First-principles data

According to r2SCAN, Ca2Pt7InP3 [I-4m2] has a CIELAB lightness of 78, a CIELAB red-green coordinate a* of 1, a CIELAB b* of 4 and a CIELAB chroma of 5.

According to TASK, Na3Ag2AuF6 [C2/m] has a calculated band gap of 3.23 eV.

According to r²SCAN+D3(BJ), an ultrathin sheet of TiS<sub>5</sub> [Cmcm, #63] (1L nanosheet) (remark: doubtful) has a work function Φ of 5.23 eV.

At the HSE06 level, Ga<sub>2</sub>B<sub>2</sub>As<sub>3</sub>Sb [P3m1, #156] shows an average DOS within approximately ±0.2 eV of the Fermi level of 0.136 states/eV per atom, a G<sub>H</sub> of 46.58 GPa, a VRH Young's modulus of 117.8 GPa, an elastic stiffness c11 of 129.8 GPa, an elastic stiffness c12 of 56.85 GPa and an elastic stiffness c13 of 40.44 GPa.

At the r²SCAN+rVV10 level, C<sub>15</sub>H<sub>14</sub>AuCl<sub>2</sub>NS<sub>2</sub> [C2/c, #15] shows a calculated band gap of 2.03 eV.

At the r²SCAN+U level, NaMo<sub>2</sub>O<sub>13</sub>P<sub>3</sub> [P2<sub>1</sub>/c, #14] shows a hole band mass in a direction inclined at 5° to [100] of 1.4 m₀ and an effective hole mass along a direction tilted 5° from the normal to the a–b plane of 8.5 m₀.

At the r2SCAN level, V<sub>6</sub>Sr<sub>4</sub>Ba<sub>6</sub>O<sub>25</sub>(10-10) [P3, #143] (remark: perhaps lowered by a distortion) shows a surface energy γ of 0.67 J/m2.

According to r2SCAN, Np3ZrP4 [Cmmm] has a formation energy from the elements of -1.55 eV atom⁻¹.